Calculated properties

Q: What does r2SCAN give for Co4Hf5Pd in P4/mmm?
A: The field gradient Vzz (Pd) is -4.14 ×10²¹ V/m², the field gradient's asymmetry (Pd) is 0.00, the quadrupole coupling size (Pd) is 66.1 MHz and the highest NQR line (Pd) is 19.8 MHz.

Task: estimate the r2SCAN result for LaRh6Si4 in P-6m2.
Answer: phonon-limited resistivity at 300 K 22.0 μΩ cm